DFT results

TiNb2Mo3 [Amm2] | DFT (r2SCAN) | cell volume V (Z = 2) 197.4 Å³
Pd3VS4 [P-43m] | DFT (r2SCAN) | cell volume V (Z = 1) 181.1 Å³ | volume per atom 22.64 Å³
Sn2ScIn [Fm-3m] | PET-OMAD-S (machine-learned potential) | cell volume V (16 atoms) 393.7 Å³
SnZr$_2$Se$_6$ [P-3m1] | r²SCAN+rVV10+SOC | cell volume V 232.7 Å³ | number of atoms in the cell 9
orthorhombic Nb$_2$BaO$_6$ [C222$_1$] | DFT (r2SCAN) | cell volume V 992.9 Å³ | number of atoms in the cell 72 | volume per atom 13.79 Å³
ScH$_2$Cl [P6/mmm] | DFT (PBE) | cell volume V 54.56 Å³ | number of atoms in the cell 4
Ni$_4$Au$_3$ [C2/m] | DFT (PBEsol) | cell volume V 185.5 Å³ | number of atoms in the cell 14
PbCuY [P6$_3$mc] | DFT (r2SCAN) | cell volume V 134.4 Å³ | number of formula units Z 2